Computed values

When RbMg4Sb3 (P4/mmm) is calculated with PET-OMAD-S+D3(BJ) (machine-learned potential), the volume of the unit cell (Z = 1) is 225.0 Å³.
We ran PET-OMat-S (machine-learned potential) on NbRhCu (I4mm) and found that its volume of the unit cell is 89.40 Å³ and its number of formula units Z is 2.
We ran r2SCAN on IrRuLuBa3O9 (P6_3mc, hexagonal) and found that its volume of the unit cell (Z = 2) is 428.1 Å³.
When ZrFe6Si6 (Cmmm) is calculated with PBE (remark: doubtful), the volume of the unit cell is 324.1 Å³ and the number of atoms in the cell is 26.